Simulation summary

According to r²SCAN+U, iron phosphate [C2] has a formation energy of -2.16 eV per atom. Experiment gives FePO4 (heterosite, Pnma) a formation enthalpy of -299.6 kcal/mol.
According to r2SCAN, ordered Ta$_{0.5}$Nb$_{0.5}$P [P-6m2] has a volume of 15.9 Å³ per atom.
At the PET-OMat-S (machine-learned potential) level, NbZr$_2$TiN$_4$ [P4/mmm] shows an elastic constant C44 of 94.87 GPa, a Poisson's ratio (Hill average) of 0.287, a longitudinal speed of sound in a polycrystal of 7.809 km/s, a transverse speed of sound in a polycrystal of 4.266 km/s and an elastic Debye temperature of 631.2 K.
According to r²SCAN+rVV10, Nb$_2$Te$_3$ [C2/m] has a volume of 24.8 Å³ per atom.
According to DD-r²SCANH with spin-orbit coupling, Na2Li3AuS3 [C2/m] has an excess of the least direct gap over the band gap by DD-r2SCANH of 0.27 eV.
According to PBE, TbPdZn [P-62m] has a density of 9.15 g/cm³, an energy above competing phases of -46 meV/atom and a states at Fermi level of 0.73 per eV per atom.
According to PBEsol, TiSi$_2$C$_3$ [I-4m2] (+2% biaxial strain parallel to (001)) has a longitudinal speed of sound in a polycrystal of 9.407 km/s, a transverse speed of sound in a polycrystal of 5.088 km/s and an elastic Debye temperature of 750.4 K.
According to r²SCAN+U, LiFeF$_4$ [I4$_1$md] has a largest altermagnetic splitting of 0.26 eV and a mean altermagnetic splitting of 0.054 eV.